Calculated properties

- tetragonal Ag2BeGeSe4 (I-4), free holes: HSE06 with spin–orbit coupling peak relaxation-time-normalized power factor at 300 K with S at least 100 μV K⁻¹ in absolute value 11 ×10¹⁰ W/(m K² s)
- In3AlSb4 (P-43m), electrons: r2SCAN with spin–orbit coupling (remark: The undoped crystal's own electrons and holes change the coefficient by 10 μV/K or more up to 10¹⁸ per cm³ at 900 K, and the second set's often at heavier doping and lower temperature too. Those values hang on the gap, and on giving electrons and holes the same relaxation time. r2SCAN usually makes a gap too narrow. HSE06 gives these bands a gap of 0.60 eV) peak thermoelectric power factor per relaxation time at 300 K 7.0 ×10¹⁰ W/(m K² s), peak thermoelectric power factor per relaxation time at 600 K 23 ×10¹⁰ W/(m K² s), peak thermoelectric power factor per relaxation time at 900 K 46 ×10¹⁰ W/(m K² s)